| crystal | space group | case | theory | result |
|---|---|---|---|---|
| CsReCl2F6 | P21/c | - | r²SCAN | energy above the hull (EAH) 51 meV atom⁻¹; atomization energy per atom 3.71 eV per atom; mass density 3.97 g/cm3; formation energy E_f calculated with spin–orbit coupling (SOC) -2.102 eV per atom |
| ScSe2S | Cmcm, #63 | - | r2SCAN+rVV10 | unscreened Drude plasma energy 7.45 eV; lowest principal unscreened plasma frequency 0.37 eV; lowest plasmon energy 19.58 eV; quasi-static Q_LSPR (−ε1/ε2) at 633 nm 2.1; solar absorptivity of the opaque material 37 % |
| MnFe3Te4 | Cm | at 300 K | r²SCAN | frequency at which the normalised accumulated lattice thermal conductivity reaches 50% 27 cm-1; frequency at which the normalised accumulated lattice thermal conductivity reaches 90% 48 cm-1 |
| Sc4Mg3Ag | P4/mmm | - | r²SCAN | N_3d(EF) of Sc in states/(eV·Sc atom) 1.08; N_4d(EF) of Ag in states/(eV·Ag atom) 0.065 |
| ordered W0.5Mo0.5Se2 | P-3m1, #164 | point defect V_Se, Wyckoff position 2d (1/3, 2/3, 0.44), most favorable growth conditions for the defect | r2SCAN+rVV10 with HSE06 band edges | energy of formation for net charge 0 with the electron chemical potential at the VBM 2.15 eV; energy of formation for net charge -1 with the electron chemical potential at the VBM 3.04 eV |
| Zr2NiCu3Si4 | P-4m2, #115 | - | r²SCAN | EFG tensor eigenvalue Vzz for Zr 2.08 ×10²¹ V/m²; zirconium electric field gradient (EFG) asymmetry parameter 0.16; Zr NQCC (absolute value) 8.84 MHz; highest ν_NQR(Zr) 2.64 MHz; EFG tensor eigenvalue Vzz for Ni 0.31 ×10²¹ V/m²; nickel electric field gradient (EFG) asymmetry parameter 0.00 |
| Sc4CoPd2Zn (10-10) | R-3m, #166 | film thickness 4.0 Å | HSE | computed energy gap 0.0 eV |
| La2NiRh2 (001) | Cmce, #64 | terminated by a half-occupied layer of La, with Ni beneath and, on the other side, terminated by a half-occupied layer of La, with 2 Rh beneath | r²SCAN | averaged surface energy E_surf 1.27 J/m²; average of the principal surface stresses (mean of both faces, tension positive) 1.6 N/m |